M23C6-type Mo₂Cr₂₁C₆, non-spin-polarized by r²SCAN => calculated density 7.63 g/cc, cohesion energy 4.39 eV per atom, DOS(E_F) 0.648 per eV per atom
La4O (space group Pm-3m) by r²SCAN => average volume per atom 28.2 Å3/atom
LaY2H6 (space group P4/mmm) by r²SCAN => calculated density 4.65 g/cc, ΔE vs. competing phases 11 meV/atom, cohesion energy 3.68 eV per atom, DOS(E_F) 0.25 per eV per atom
tetragonal copper(II) hexafluorotitanate (CuTiF₆) (space group I4/mmm, #139) by r2SCAN+U => average net Bader charge per Cu atom 1.55 e, average net Bader charge per Ti atom 2.61 e, average net Bader charge per F atom -0.69 e
orthorhombic Co₃RhPt₄ (space group Pmma, #51) by r²SCAN => average net Bader charge per Co atom 0.61 e, average net Bader charge per Rh atom 0.09 e, average net Bader charge per Pt atom -0.48 e
monoclinic In₂Ga₃N₃As₂ (space group Cm, #8), (010) surface, t_film = 7.2 Å by HSE => calculated band gap E_g 1.54 eV
sinoite (disilicon dinitride oxide), substitutional Na on the Si site (NaSi), at the chemical potential limit most favorable to the defect by r2SCAN with HSE06 band edges => formation energy ΔE_f with the Fermi level at the center of the bandgap 6.96 eV
cubic Mn₂₃B₆ (space group Fm3̄m, #225) by r²SCAN (remark: the magnetic order is undecided) => maximum local magnetic moment 3.58 Bohr magnetons, magnetization 0.24 T, magnitude of the spin polarisation P at the Fermi energy 35 %
AgMgAsO4 (space group I-4), Si on As's site by r2SCAN with HSE06 band edges (remark: further charges may be stable) => zero-phonon line energy E_ZPL for capture of an electron by the defect with charge 0 1.47 eV, structural relaxation energy after a defect of charge 0 captures an electron 1.17 eV, average phonon energy for electron capture in charge state 0 52 meV, classical CC-diagram barrier to nonradiative electron trapping by a defect of charge 0 0.02 eV
trigonal Ti₃Cr₃CN₅ (space group P3m1, #156) by MACE-MPA-0 (machine-learned potential) => ΔH_f -0.98 eV per atom
hexagonal LiTaO₂ (space group P6₃/mmc, #194) by HSE => calculated minimum vertical band gap 2.716 eV
ScOs2 (space group P63/mmc) by PET-OMATPES (a learned potential that was trained on r2SCAN), at its own relaxed structure and not DFT's => average volume per atom 16.6 Å3/atom
rhombohedral Ba₃CaY₃Te₈ (space group R3̄m, #166) by r2SCAN+rVV10 => absorption cross section per particle volume (C_abs/V) for a small sphere immersed in water, 400 to 700 nm 3.1 μm²/μm³, absorption cross section per particle volume (C_abs/V) for a small sphere immersed in water, 700 to 1350 nm 1.8 μm²/μm³
hexagonal KNaS (space group P6₃/mmc, #194) by LDA (remark: doubtful: it relaxed to a cell whose proportions differ from the given one's by over 8%) => electron band mass 0.26 m₀
orthorhombic HfPt₂ (space group Fmmm, #69) by TM => average DOS within approximately ±0.4 eV of the Fermi level 0.622 states/eV per atom
tetragonal Sc₂Rh₅GeB₂ (space group P4/mbm, #127) by HSE06 with spin–orbit coupling => σ_aa/τ at zero doping and T = 300 K 59 ×10¹⁸ per Ω m s, σ_aa/τ at zero doping and T = 600 K 58 ×10¹⁸ per Ω m s, σ_aa/τ at zero doping and T = 900 K 57 ×10¹⁸ per Ω m s, undoped conductivity σ along lattice vector c divided by scattering time τ at 300 K 500 ×10¹⁸ per Ω m s, undoped conductivity σ along lattice vector c divided by scattering time τ at 600 K 500 ×10¹⁸ per Ω m s, undoped conductivity σ along lattice vector c divided by scattering time τ at 900 K 500 ×10¹⁸ per Ω m s
triclinic C₈H₁₄O₆Se₂ (space group P1̄, #2) by r2SCAN+D3(BJ)-ATM => ΔH_f -0.46 eV per atom
monoclinic LiSbO₂ (space group P2₁/c, #14) by HSE => calculated band gap E_g 4.17 eV
calcium metal (Ca), (0001)-oriented slab, roughly 13 Å in thickness, outermost Ca sites occupied by Sr by HSE => work function Φ 3.06 eV
tetragonal BaMgPt (space group P4/nmm, #129) by r²SCAN => N(E_F) with SOC 0.27 per eV per atom
MgV4O10 (space group Pmm2) by r2SCAN+U => energy above the convex hull 87 meV/atom, calculated density 3.49 g/cc
tetragonal Ag₂ZnSiTe₄ (space group I4̄, #82), substitutional N on the Te site (NTe), at the chemical potential limit most favorable to the defect by r2SCAN+rVV10 with HSE06 band edges => formation energy ΔE_f with the Fermi level at the center of the bandgap 3.03 eV
stannite Cu₂HgSiTe₄ (space group I4̄2m, #121), substitutional Li on the Hg site (LiHg), at the chemical potential limit most favorable to the defect by r2SCAN+rVV10 with HSE06 band edges => formation energy ΔE_f with the Fermi level at the center of the bandgap 0.08 eV
BaMg2Pd2Ga2 (space group R-3m) by r²SCAN => average net Bader charge per Ba atom 1.22 e, average net Bader charge per Mg atom 1.54 e, average net Bader charge per Pd atom -1.51 e, average net Bader charge per Ga atom -0.63 e